Simulation summary

- cubic copper silver bromide Cu₃AgBr₄ (P4̄3m, #215): CHGNet 0.3.0+D3(BJ) (machine-learned potential) (remark: doubtful: the cell may not be fully relaxed) cell volume (Z = 1) 189.6 Å³
- tetragonal BaRh₂GeAs (I4mm, #107): r²SCAN unit cell volume (Z = 2) 216.3 Å³, volume per atom 21.63 Å³